Calculated properties

Task: estimate the DFT-r2SCAN result for Hf4BCS2 (space group P2/m).
Answer: Drude plasma energy ħΩ_p 4.33 eV, root-mean-square Fermi velocity 6.27 ×10⁵ m/s, product of electrical resistivity ρ and carrier mean free path λ 17.6 ×10⁻¹⁶ Ω m², min. plasma freq. 2.41 eV, max. plasma freq. 5.18 eV and resistivity–mean free path product along the best axis 12.7 ×10⁻¹⁶ Ω m²

Q: What does DFT-r2SCAN give for Mn$_{2}$LaSi$_{2}$B (space group P4/mmm)?
A: The Drude plasma energy ħΩ_p is 3.69 eV, the root-mean-square Fermi velocity is 5.27 ×10⁵ m/s, the product of electrical resistivity ρ and carrier mean free path λ is 19.8 ×10⁻¹⁶ Ω m², the min. plasma freq. is 3.52 eV, the max. plasma freq. is 4.00 eV and the resistivity–mean free path product along the best axis is 15.2 ×10⁻¹⁶ Ω m².

Q: What does DFT-r2SCAN give for NiAs-type nickel(II) telluride (space group P6$_{3}$/mmc)?
A: The Drude plasma energy ħΩ_p is 4.77 eV, the root-mean-square Fermi velocity is 5.06 ×10⁵ m/s, the product of electrical resistivity ρ and carrier mean free path λ is 12.0 ×10⁻¹⁶ Ω m², the min. plasma freq. is 4.67 eV, the max. plasma freq. is 4.96 eV and the resistivity–mean free path product along the best axis is 10.9 ×10⁻¹⁶ Ω m².

Q: What does DFT-r2SCAN give for CaAg4P2 (space group R-3m)?
A: The Drude plasma energy ħΩ_p is 1.41 eV, the root-mean-square Fermi velocity is 4.34 ×10⁵ m/s, the product of electrical resistivity ρ and carrier mean free path λ is 113 ×10⁻¹⁶ Ω m², the min. plasma freq. is 1.36 eV, the max. plasma freq. is 1.44 eV and the resistivity–mean free path product along the best axis is 104 ×10⁻¹⁶ Ω m².

Task: estimate the DFT-r2SCAN result for Ni8Sn2Sb (space group Immm).
Answer: Drude plasma energy ħΩ_p 4.24 eV, root-mean-square Fermi velocity 3.92 ×10⁵ m/s, product of electrical resistivity ρ and carrier mean free path λ 11.5 ×10⁻¹⁶ Ω m², min. plasma freq. 3.64 eV, max. plasma freq. 5.17 eV and resistivity–mean free path product along the best axis 7.74 ×10⁻¹⁶ Ω m²

Q: What does DFT-r2SCAN give for Sn$_{4}$CuY$_{2}$ (space group Amm2)?
A: The Drude plasma energy ħΩ_p is 3.64 eV, the root-mean-square Fermi velocity is 6.66 ×10⁵ m/s, the product of electrical resistivity ρ and carrier mean free path λ is 27.0 ×10⁻¹⁶ Ω m², the min. plasma freq. is 2.40 eV, the max. plasma freq. is 4.18 eV and the resistivity–mean free path product along the best axis is 21.4 ×10⁻¹⁶ Ω m².

Task: estimate the DFT-r2SCAN result for AlGa$_{2}$AgBa (space group I$\bar{4}$m2).
Answer: Drude plasma energy ħΩ_p 4.76 eV, root-mean-square Fermi velocity 7.34 ×10⁵ m/s, product of electrical resistivity ρ and carrier mean free path λ 16.4 ×10⁻¹⁶ Ω m², min. plasma freq. 4.70 eV, max. plasma freq. 4.88 eV and resistivity–mean free path product along the best axis 15.7 ×10⁻¹⁶ Ω m²

Task: estimate the DFT-r2SCAN result for In$_{2}$Zn$_{2}$Mg$_{2}$La (space group R$\bar{3}$m).
Answer: Drude plasma energy ħΩ_p 3.90 eV, root-mean-square Fermi velocity 7.62 ×10⁵ m/s, product of electrical resistivity ρ and carrier mean free path λ 25.1 ×10⁻¹⁶ Ω m², min. plasma freq. 2.89 eV, max. plasma freq. 4.32 eV and resistivity–mean free path product along the best axis 21.0 ×10⁻¹⁶ Ω m²

Task: estimate the r2SCAN+rVV10 result for Pt$_{2}$Ba$_{2}$Sb (space group C2/c).
Answer: Drude plasma energy ħΩ_p 2.24 eV, root-mean-square Fermi velocity 2.88 ×10⁵ m/s, product of electrical resistivity ρ and carrier mean free path λ 31.2 ×10⁻¹⁶ Ω m², min. plasma freq. 1.62 eV, max. plasma freq. 2.77 eV and resistivity–mean free path product along the best axis 23.2 ×10⁻¹⁶ Ω m²

Q: What does DFT-r2SCAN give for NbZr$_{2}$C$_{2}$ (space group C2/m)?
A: The Drude plasma energy ħΩ_p is 3.28 eV, the root-mean-square Fermi velocity is 3.60 ×10⁵ m/s, the product of electrical resistivity ρ and carrier mean free path λ is 18.3 ×10⁻¹⁶ Ω m², the min. plasma freq. is 2.91 eV, the max. plasma freq. is 3.74 eV and the resistivity–mean free path product along the best axis is 16.1 ×10⁻¹⁶ Ω m².

Task: estimate the DFT-r2SCAN result for SnIn$_{2}$Pd$_{8}$ (space group C2/m).
Answer: Drude plasma energy ħΩ_p 5.71 eV, root-mean-square Fermi velocity 6.80 ×10⁵ m/s, product of electrical resistivity ρ and carrier mean free path λ 11.0 ×10⁻¹⁶ Ω m², min. plasma freq. 5.36 eV, max. plasma freq. 6.19 eV and resistivity–mean free path product along the best axis 10.0 ×10⁻¹⁶ Ω m²

Q: What does DFT-r2SCAN give for AlZn$_{4}$Y$_{5}$ (space group P4/mmm)?
A: The Drude plasma energy ħΩ_p is 3.46 eV, the root-mean-square Fermi velocity is 3.65 ×10⁵ m/s, the product of electrical resistivity ρ and carrier mean free path λ is 17.3 ×10⁻¹⁶ Ω m², the min. plasma freq. is 3.02 eV, the max. plasma freq. is 3.66 eV and the resistivity–mean free path product along the best axis is 14.9 ×10⁻¹⁶ Ω m².

Task: estimate the DFT-r2SCAN result for PtMgSr$_{2}$ (space group Cmcm).
Answer: Drude plasma energy ħΩ_p 3.05 eV, root-mean-square Fermi velocity 4.03 ×10⁵ m/s, product of electrical resistivity ρ and carrier mean free path λ 24.1 ×10⁻¹⁶ Ω m², min. plasma freq. 2.96 eV, max. plasma freq. 3.17 eV and resistivity–mean free path product along the best axis 22.8 ×10⁻¹⁶ Ω m²

Task: estimate the DFT-r2SCAN result for SnCu$_{3}$Sr$_{2}$Ge$_{4}$ (space group P$\bar{4}$m2).
Answer: Drude plasma energy ħΩ_p 4.07 eV, root-mean-square Fermi velocity 6.51 ×10⁵ m/s, product of electrical resistivity ρ and carrier mean free path λ 22.4 ×10⁻¹⁶ Ω m², min. plasma freq. 1.77 eV, max. plasma freq. 4.83 eV and resistivity–mean free path product along the best axis 16.5 ×10⁻¹⁶ Ω m²

Task: estimate the DFT-r2SCAN result for FeZr$_{2}$ (space group C2/m).
Answer: Drude plasma energy ħΩ_p 2.24 eV, root-mean-square Fermi velocity 2.28 ×10⁵ m/s, product of electrical resistivity ρ and carrier mean free path λ 24.2 ×10⁻¹⁶ Ω m², min. plasma freq. 1.65 eV, max. plasma freq. 2.86 eV and resistivity–mean free path product along the best axis 15.1 ×10⁻¹⁶ Ω m²

Q: What does DFT-r2SCAN give for TbNiGa₂ (space group Cmcm)?
A: The Drude plasma energy ħΩ_p is 4.00 eV, the root-mean-square Fermi velocity is 5.42 ×10⁵ m/s, the product of electrical resistivity ρ and carrier mean free path λ is 17.6 ×10⁻¹⁶ Ω m², the min. plasma freq. is 3.15 eV, the max. plasma freq. is 4.88 eV and the resistivity–mean free path product along the best axis is 11.7 ×10⁻¹⁶ Ω m².

Q: What does DFT-r2SCAN give for InSc$_{2}$YC (space group P4/mmm)?
A: The Drude plasma energy ħΩ_p is 0.73 eV, the root-mean-square Fermi velocity is 2.38 ×10⁵ m/s, the product of electrical resistivity ρ and carrier mean free path λ is 234 ×10⁻¹⁶ Ω m², the min. plasma freq. is 0.51 eV, the max. plasma freq. is 0.82 eV and the resistivity–mean free path product along the best axis is 187 ×10⁻¹⁶ Ω m².

Q: What does DFT-r2SCAN give for GaRh$_{12}$B$_{6}$ (space group Im$\bar{3}$)?
A: The Drude plasma energy ħΩ_p is 2.74 eV, the root-mean-square Fermi velocity is 2.24 ×10⁵ m/s, the product of electrical resistivity ρ and carrier mean free path λ is 16.5 ×10⁻¹⁶ Ω m² and the transport spin polarisation is 19 %.

Q: What does DFT-r2SCAN give for Ti4Rh2N (space group Fd-3m)?
A: The Drude plasma energy ħΩ_p is 1.80 eV, the root-mean-square Fermi velocity is 1.28 ×10⁵ m/s and the product of electrical resistivity ρ and carrier mean free path λ is 22.2 ×10⁻¹⁶ Ω m².

Q: What does DFT-r2SCAN give for AuPt$_{2}$Ba$_{2}$ (space group C2/c)?
A: The Drude plasma energy ħΩ_p is 2.44 eV, the root-mean-square Fermi velocity is 4.65 ×10⁵ m/s, the product of electrical resistivity ρ and carrier mean free path λ is 41.7 ×10⁻¹⁶ Ω m², the min. plasma freq. is 1.78 eV, the max. plasma freq. is 3.23 eV and the resistivity–mean free path product along the best axis is 26.9 ×10⁻¹⁶ Ω m².

Task: estimate the DFT-r2SCAN result for Ni$_{2}$La$_{5}$Ge (space group I4/mcm).
Answer: Drude plasma energy ħΩ_p 2.37 eV, root-mean-square Fermi velocity 2.98 ×10⁵ m/s, product of electrical resistivity ρ and carrier mean free path λ 27.5 ×10⁻¹⁶ Ω m², min. plasma freq. 1.66 eV, max. plasma freq. 2.66 eV and resistivity–mean free path product along the best axis 22.9 ×10⁻¹⁶ Ω m²

Task: estimate the DFT-r2SCAN result for PtPd$_{4}$Fe$_{4}$ (space group I4/mmm).
Answer: Drude plasma energy ħΩ_p 5.57 eV, root-mean-square Fermi velocity 4.70 ×10⁵ m/s, product of electrical resistivity ρ and carrier mean free path λ 11.3 ×10⁻¹⁶ Ω m², min. plasma freq. 5.48 eV, max. plasma freq. 5.61 eV and resistivity–mean free path product along the best axis 9.47 ×10⁻¹⁶ Ω m²

Q: What does DFT-r2SCAN give for Ag$_{5}$Mg$_{5}$La$_{2}$ (space group Pmmm)?
A: The Drude plasma energy ħΩ_p is 3.92 eV, the root-mean-square Fermi velocity is 4.54 ×10⁵ m/s, the product of electrical resistivity ρ and carrier mean free path λ is 16.1 ×10⁻¹⁶ Ω m², the min. plasma freq. is 3.57 eV, the max. plasma freq. is 4.42 eV and the resistivity–mean free path product along the best axis is 12.8 ×10⁻¹⁶ Ω m².

Q: What does DFT-r2SCAN give for Ru$_{2}$Ba$_{2}$Ge$_{2}$C (space group C2/m)?
A: The Drude plasma energy ħΩ_p is 3.13 eV, the root-mean-square Fermi velocity is 5.16 ×10⁵ m/s, the product of electrical resistivity ρ and carrier mean free path λ is 26.6 ×10⁻¹⁶ Ω m², the min. plasma freq. is 2.01 eV, the max. plasma freq. is 4.04 eV and the resistivity–mean free path product along the best axis is 16.9 ×10⁻¹⁶ Ω m².

Task: estimate the DFT-r2SCAN result for In$_{6}$Mg$_{6}$Ba (space group Immm).
Answer: Drude plasma energy ħΩ_p 4.52 eV, root-mean-square Fermi velocity 7.72 ×10⁵ m/s, product of electrical resistivity ρ and carrier mean free path λ 19.8 ×10⁻¹⁶ Ω m², min. plasma freq. 3.94 eV, max. plasma freq. 5.00 eV and resistivity–mean free path product along the best axis 16.1 ×10⁻¹⁶ Ω m²

Q: What does DFT-r2SCAN give for Rh$_{3}$MgCa$_{2}$ (space group P6$_{3}$/mmc)?
A: The Drude plasma energy ħΩ_p is 3.62 eV, the root-mean-square Fermi velocity is 4.34 ×10⁵ m/s, the product of electrical resistivity ρ and carrier mean free path λ is 18.3 ×10⁻¹⁶ Ω m², the min. plasma freq. is 1.66 eV, the max. plasma freq. is 4.28 eV and the resistivity–mean free path product along the best axis is 13.5 ×10⁻¹⁶ Ω m².

Q: What does DFT-r2SCAN give for ZnPt$_{2}$PdSc$_{4}$ (space group R$\bar{3}$m)?
A: The Drude plasma energy ħΩ_p is 4.78 eV, the root-mean-square Fermi velocity is 5.14 ×10⁵ m/s, the product of electrical resistivity ρ and carrier mean free path λ is 11.7 ×10⁻¹⁶ Ω m², the min. plasma freq. is 4.50 eV, the max. plasma freq. is 4.92 eV and the resistivity–mean free path product along the best axis is 11.1 ×10⁻¹⁶ Ω m².

Q: What does DFT-r2SCAN give for Ni$_{4}$La$_{11}$Ge$_{6}$ (space group C2/m)?
A: The Drude plasma energy ħΩ_p is 1.26 eV, the root-mean-square Fermi velocity is 1.74 ×10⁵ m/s, the product of electrical resistivity ρ and carrier mean free path λ is 60.3 ×10⁻¹⁶ Ω m², the min. plasma freq. is 0.82 eV, the max. plasma freq. is 1.55 eV and the resistivity–mean free path product along the best axis is 45.6 ×10⁻¹⁶ Ω m².

Q: What does DFT-r2SCAN give for In$_{6}$Ag$_{5}$Sr$_{3}$ (space group Pmmn)?
A: The Drude plasma energy ħΩ_p is 3.71 eV, the root-mean-square Fermi velocity is 5.69 ×10⁵ m/s, the product of electrical resistivity ρ and carrier mean free path λ is 21.8 ×10⁻¹⁶ Ω m², the min. plasma freq. is 2.58 eV, the max. plasma freq. is 4.52 eV and the resistivity–mean free path product along the best axis is 14.9 ×10⁻¹⁶ Ω m².

Task: estimate the DFT-r2SCAN result for RuFe$_{2}$Ta (space group F$\bar{4}$3m).
Answer: Drude plasma energy ħΩ_p 2.73 eV, root-mean-square Fermi velocity 3.58 ×10⁵ m/s, product of electrical resistivity ρ and carrier mean free path λ 27.6 ×10⁻¹⁶ Ω m² and transport spin polarisation 32 %

Q: What does DFT-r2SCAN give for Ru$_{5}$MnV$_{4}$ (space group P4/mmm)?
A: The Drude plasma energy ħΩ_p is 3.86 eV, the root-mean-square Fermi velocity is 3.21 ×10⁵ m/s, the product of electrical resistivity ρ and carrier mean free path λ is 11.9 ×10⁻¹⁶ Ω m², the min. plasma freq. is 2.59 eV, the max. plasma freq. is 4.36 eV and the resistivity–mean free path product along the best axis is 9.11 ×10⁻¹⁶ Ω m².

Task: estimate the DFT-r2SCAN result for Zr2Sb (space group C2/m).
Answer: Drude plasma energy ħΩ_p 3.70 eV, root-mean-square Fermi velocity 4.86 ×10⁵ m/s, product of electrical resistivity ρ and carrier mean free path λ 19.2 ×10⁻¹⁶ Ω m², min. plasma freq. 2.15 eV, max. plasma freq. 4.32 eV and resistivity–mean free path product along the best axis 14.6 ×10⁻¹⁶ Ω m²